DFT (LDA) gives ordered CaSn2Se1.5S1.5 [P2/m, #10] (superlattice, 1/1 stacking) a mean atomic volume of 24.4 A^3/atom. r²SCAN+rVV10 gives the hexagonal BN(0001)/cubic InP(110) interface a work of interfacial separation of 0.26 J/m^2, a minimum interfacial distance of 3.35 angstrom and an interface dipole Δ of -0.30 eV. r²SCAN+rVV10 predicts that F2O2PTl [Cmcm, #63] has an average electron effective mass of 0.65 m_0. r²SCAN+rVV10 with HSE06 band edges gives a vacant Bi site in Bi4SiTe7 [P-3m1, #164] (2d (1/3, 2/3, z) with z = 0.15, growth limit where the defect's ΔH_f is lowest) (remark: further charges may be stable; By its imaginary polar vibration the perfect crystal would distort at 0 K, and these numbers are for the undistorted form) a defect formation energy at mid-gap of 0.32 eV. r²SCAN+rVV10 with HSE06 band edges gives Br on Se's site in CsSnSe3 [P-1] (site 2i at 0.34 0.21 0.95) a number of unpaired electrons per defect of charge +1 of 0.00, a number of unpaired electrons per defect of charge 0 of 1 and a number of unpaired electrons per defect of charge -1 of 0.00. r²SCAN+rVV10 gives Ga2Rb2Te3 [C2/m, #12] an EFG V_zz (Ga) of -7.24 ×10²¹ V/m², an EFG asymmetry parameter η at the Ga site of 0.03, a magnitude of the Ga quadrupole coupling constant of 30.0 MHz and a max. NQR freq. (Ga) of 15.0 MHz. DFT-HSE06 gives a Ti interstitial in Ruddlesden-Popper O4Sr2Ti an ε(4+/3+) − E_v of 3.46 eV and an E_c − ε(4+/3+) of 0.06 eV. DFT-r2SCAN gives BiSZr2 [R3m, #160] a ⟨ε_2^inter⟩ (800–2500 nm) of 28. PET-OMat-S (machine-learned potential) gives a Zr-on-Ti substitution in PdPtTi [Pnma, #62] (substituted fraction x = 1/8) a substitution energy E_sub of -0.22 eV. r²SCAN+DMFT at 600 K predicts that O8Os3Ru [Immm, #71] (double counting: following, bands: r2scan, kelvin: 600) has a magnetic-ion character at the poorer band edge in DMFT, set to 0 if gapless or if a wide band determines the gap of 0.00 % and a Z_DMFT of 0.96. Experiment gives TiO2 (anatase, I41/amd) a hole mass of 0.8 m_e. DFT-r2SCAN predicts that O2Ti(B) has a m_h at 4° to the (001) plane normal of 3.5 m_0, a b-axis hole effective mass of 6.1 m_0 and a hole effective mass at 4 degrees from the crystallographic a direction of 13 m_0. DFT-r2SCAN gives F9Hg2K3Na [P-3m1, #164] a per-atom electron population of the occupied K(3p) states of 6.0, an E_F-referenced center of mass of the occupied K 3p partial DOS of -11.69 eV, a per-atom electron population of the occupied Hg(5d) states of 9.7, an E_F-referenced center of mass of the occupied Hg 5d partial DOS of -4.87 eV, a per-atom electron population of the occupied F(2p) states of 5.7 and an E_F-referenced center of mass of the occupied F 2p partial DOS of -2.67 eV. DFT-HSE06 predicts that C9H15NO7S [P1, #1] has a theoretical VBM–CBM gap of 6.92 eV. DFT-r2SCAN predicts that the 193Ir Mössbauer spectrum of La6NiIr2Pt [R3] has a mean isomer shift δ with respect to metallic iridium of 3.46 mm/s. DFT-r2SCAN gives CuIrMg3 [Cmcm, #63] an Ir-5d N(E_F) per eV per Ir atom of 0.47 and a Cu-3d N(E_F) per eV per Cu atom of 0.086. r²SCAN + SOC gives holes in Ta2NiS5 [Cmcm] (remark: The undoped crystal's own electrons and holes change the coefficient by 10 μV/K or more up to 10²⁰ per cm³ at 300 K, up to 10²⁰ at 600 K and up to 10²¹ at 900 K, and the second set's often at heavier doping and lower temperature too. Those values, of which some even have their sign reversed, hang on the gap, and on giving electrons and holes the same relaxation time. r2SCAN usually makes a gap too narrow. HSE06 gives these bands a gap of 0.46 eV) a highest power factor normalised by the relaxation time at 300 K of 5.7 ×10¹⁰ W/(m K² s) and a highest power factor normalised by the relaxation time at 600 K of 4.5 ×10¹⁰ W/(m K² s).